Calculated properties

Calculations on C7H6CuIN4 (C2) with r2SCAN+rVV10 yield a modulus of rigidity of 7.1 GPa, an elastic modulus of 18.8 GPa, a Poisson's ratio σ of 0.32, a D_calc of 2.48 g/cc, a bulk modulus B of 16.2 GPa and a Ranganathan–Ostoja-Starzewski anisotropy index of 3.4. Calculations on NaBaAgGeS4 (I-4) with r2SCAN meta-GGA yield a modulus of rigidity of 17.8 GPa, an elastic modulus of 47.0 GPa, a Poisson's ratio σ of 0.32, a D_calc of 3.99 g/cc, a bulk modulus B of 41.8 GPa and a Ranganathan–Ostoja-Starzewski anisotropy index of 0.23. With r2SCAN meta-GGA, we obtain for Ca3TeO6 (P21/c) a modulus of rigidity of 69 GPa and an elastic modulus of 175 GPa. With r2SCAN meta-GGA, we obtain for L21 SnMnCo2 a modulus of rigidity of 92.1 GPa, an elastic modulus of 235 GPa, a Poisson's ratio σ of 0.27, a D_calc of 9.19 g/cc, a bulk modulus B of 173 GPa and a Ranganathan–Ostoja-Starzewski anisotropy index of 0.70. With r2SCAN+U, we obtain for FeCuYBaO5 (P4/nmm) a modulus of rigidity of 69 GPa and an elastic modulus of 176 GPa. Calculations on ordered Mg0.5Zn0.5SiAs2 (I-4) with r2SCAN meta-GGA yield a modulus of rigidity of 38.8 GPa, an elastic modulus of 98.5 GPa, a Poisson's ratio σ of 0.27, a D_calc of 4.12 g/cc, a bulk modulus B of 70.8 GPa and a Ranganathan–Ostoja-Starzewski anisotropy index of 0.61. With r2SCAN+U, we obtain for Ti2LaSr3O8 (P1) a modulus of rigidity of 54.2 GPa, an elastic modulus of 143 GPa, a Poisson's ratio σ of 0.32, a D_calc of 5.36 g/cc, a bulk modulus B of 129 GPa and a Ranganathan–Ostoja-Starzewski anisotropy index of 0.86. Calculations on Nd3ScO6 (R-3) with r2SCAN meta-GGA yield a modulus of rigidity of 54 GPa and an elastic modulus of 145 GPa. Calculations on CoThSi2 (Cmcm) with r2SCAN meta-GGA yield a modulus of rigidity of 80 GPa and an elastic modulus of 204 GPa. With r2SCAN meta-GGA, we obtain for Ir5Nb4Ti (P4/mmm) a modulus of rigidity of 108 GPa, an elastic modulus of 286 GPa, a Poisson's ratio σ of 0.32, a D_calc of 14.6 g/cc, a bulk modulus B of 269 GPa and a Ranganathan–Ostoja-Starzewski anisotropy index of 0.59. Calculations on NiSO4 (Cmcm) with r2SCAN+rVV10 yield a modulus of rigidity of 62 GPa and an elastic modulus of 154 GPa. Calculations on CaGaAs (Cmcm) with r2SCAN meta-GGA yield a modulus of rigidity of 44.6 GPa, an elastic modulus of 106 GPa, a Poisson's ratio σ of 0.19, a D_calc of 4.35 g/cc, a bulk modulus B of 57.2 GPa and a Ranganathan–Ostoja-Starzewski anisotropy index of 0.05. With r2SCAN meta-GGA, we obtain for RbCuO2 (Cmcm) a modulus of rigidity of 16.1 GPa, an elastic modulus of 42.3 GPa, a Poisson's ratio σ of 0.31, a D_calc of 3.87 g/cc, a bulk modulus B of 29.0 GPa and a Ranganathan–Ostoja-Starzewski anisotropy index of 5.1. With r2SCAN+rVV10, we obtain for BaSrPtZn (R3m) a modulus of rigidity of 9.0 GPa, an elastic modulus of 24.2 GPa, a Poisson's ratio σ of 0.34, a D_calc of 5.83 g/cc, a bulk modulus B of 22.8 GPa and a Ranganathan–Ostoja-Starzewski anisotropy index of 2.4. Calculations on Sn5Fe2Hf4 (P2/m) with r2SCAN meta-GGA yield a modulus of rigidity of 45.7 GPa, an elastic modulus of 119 GPa, a Poisson's ratio σ of 0.30, a D_calc of 10.6 g/cc, a bulk modulus B of 100 GPa and a Ranganathan–Ostoja-Starzewski anisotropy index of 0.15. Calculations on IrNiSi (Pnma) with r2SCAN meta-GGA yield a modulus of rigidity of 79 GPa and an elastic modulus of 217 GPa. With r2SCAN meta-GGA, we obtain for SrPdCuSb2 (P4/nmm) a modulus of rigidity of 21.1 GPa, an elastic modulus of 57.9 GPa, a Poisson's ratio σ of 0.37, a D_calc of 7.23 g/cc and a bulk modulus B of 73.6 GPa. Calculations on Cu2CaO2 (I4_1/amd) with r2SCAN+U+rVV10 yield a modulus of rigidity of 35 GPa and an elastic modulus of 95 GPa. Calculations on CdZn4O5 (Cmc21) with r2SCAN meta-GGA yield a modulus of rigidity of 35.3 GPa and an elastic modulus of 97.8 GPa. Calculations on TiAlLiO4 (Imma) with r2SCAN meta-GGA yield a modulus of rigidity of 93 GPa and an elastic modulus of 231 GPa. With r2SCAN meta-GGA, we obtain for In8AgPt6 (R-3) a modulus of rigidity of 41.5 GPa, an elastic modulus of 112 GPa, a Poisson's ratio σ of 0.35, a D_calc of 12.2 g/cc, a bulk modulus B of 124 GPa and a Ranganathan–Ostoja-Starzewski anisotropy index of 0.38. With r2SCAN meta-GGA, we obtain for GaCoSr2N (P4/mmm) a modulus of rigidity of 35.1 GPa, an elastic modulus of 88.0 GPa, a Poisson's ratio σ of 0.25, a D_calc of 4.86 g/cc, a bulk modulus B of 55.9 GPa and a Ranganathan–Ostoja-Starzewski anisotropy index of 1.5. Calculations on AuLa4AsS2 (P2/m) with r2SCAN+rVV10 yield a modulus of rigidity of 31.1 GPa, an elastic modulus of 81.9 GPa, a Poisson's ratio σ of 0.32, a D_calc of 6.75 g/cc, a bulk modulus B of 75.4 GPa and a Ranganathan–Ostoja-Starzewski anisotropy index of 1.1. With r2SCAN meta-GGA, we obtain for Pd2O2F3 (C2/c) a modulus of rigidity of 44.1 GPa, an elastic modulus of 118 GPa, a Poisson's ratio σ of 0.33, a D_calc of 6.30 g/cc, a bulk modulus B of 116 GPa and a Ranganathan–Ostoja-Starzewski anisotropy index of 1.1. Calculations on Mn2CoSr8N8 (C2/m) with r2SCAN meta-GGA yield a modulus of rigidity of 35.5 GPa, an elastic modulus of 90.6 GPa, a Poisson's ratio σ of 0.28, a D_calc of 4.58 g/cc, a bulk modulus B of 65.9 GPa and a Ranganathan–Ostoja-Starzewski anisotropy index of 0.35. Measurements on CsI (CsCl type, Pm-3m) find a shear modulus of 7.3 GPa and a Poisson's ratio of 0.258 (298 K, Hill average of measured single-crystal constants, ultrasonic pulse). Measurements on CsI (Pm-3m) find a density of 4.51 g/cm³ (298 K, unactivated) and a bulk modulus of 12.2 GPa. Measurements on CsI (cubic, Pm-3m) find a Young's modulus of 18 GPa (293 K, polycrystal average from single-crystal data). Calculations on B1 CsI with r2SCAN+rVV10 yield a modulus of rigidity of 4.6 GPa, an elastic modulus of 12.1 GPa, a Poisson's ratio σ of 0.32, a D_calc of 3.82 g/cc, a bulk modulus B of 11.2 GPa and a Ranganathan–Ostoja-Starzewski anisotropy index of 7.3. Calculations on RhTh (Cmcm) with r2SCAN meta-GGA yield a modulus of rigidity of 22.1 GPa, an elastic modulus of 62.5 GPa, a Poisson's ratio σ of 0.41, a D_calc of 12 g/cc, a bulk modulus B of 114 GPa and a Ranganathan–Ostoja-Starzewski anisotropy index of 3.2. With r2SCAN meta-GGA, we obtain for Ti6Si2P (P-62m) a modulus of rigidity of 94 GPa and an elastic modulus of 235 GPa. Calculations on Al4Au3La (P4/mmm) with r2SCAN meta-GGA yield a modulus of rigidity of 40.0 GPa, an elastic modulus of 107 GPa, a Poisson's ratio σ of 0.33, a D_calc of 8.74 g/cc, a bulk modulus B of 108 GPa and a Ranganathan–Ostoja-Starzewski anisotropy index of 0.28. Calculations on Ni6TaZr (Pmma) with r2SCAN meta-GGA yield a modulus of rigidity of 90 GPa and an elastic modulus of 237 GPa. Calculations on La6As2P3S (C2/m) with r2SCAN+rVV10 yield a modulus of rigidity of 47.0 GPa, an elastic modulus of 117 GPa, a Poisson's ratio σ of 0.25, a D_calc of 5.51 g/cc, a bulk modulus B of 77.7 GPa and a Ranganathan–Ostoja-Starzewski anisotropy index of 0.84. Calculations on GaIr4Ca2Ge3 (P-4m2) with r2SCAN meta-GGA yield a modulus of rigidity of 46.2 GPa, an elastic modulus of 126 GPa, a Poisson's ratio σ of 0.36, a D_calc of 10.5 g/cc, a bulk modulus B of 147 GPa and a Ranganathan–Ostoja-Starzewski anisotropy index of 0.16.